Crystal & Space group & Method & Result \\
\hline
cubic CaMgNi$_{6}$C$_{2}$ & Fm$\bar{3}$m, #225 & DFT-PBE & unit cell volume (Z = 4) 469.6 Å³ \\
monoclinic Al$_{5}$GaSb$_{6}$ & Cm, #8 & SevenNet-l3i5 (machine-learned potential) & volume of the unit cell 724.4 Å³; number of formula units Z 2 \\
AlMo5 & Cmmm & optPBE-vdW & cell volume V 189.1 Å³; number of atoms in the cell 12 \\
tetragonal V$_{2}$O$_{5}$ & I4/mmm, #139 & RPBE & unit cell volume (14 atoms) 221.6 Å³; volume per atom 15.83 Å³ \\
monoclinic Ag$_{3}$In$_{3}$Sn$_{2}$ & Pm, #6 & DFT (LDA) & unit-cell volume (Z = 1) 178.3 Å³ \\
orthorhombic IrBiS & Pmn2$_{1}$, #31 & DFT (LDA) & cell volume (6 atoms) 119.4 Å³; volume per atom 19.90 Å³ \\
orthorhombic Nb$_{5}$ReNi$_{2}$B$_{6}$ & Amm2, #38 & DFT (r2SCAN) & conventional cell volume 306.3 Å³; number of atoms in the cell 28 \\
hexagonal Ti$_{2}$GaN & P6$_{3}$/mmc, #194 & DFT (r2SCAN) & conventional cell volume 103.1 Å³; number of formula units Z 2 \\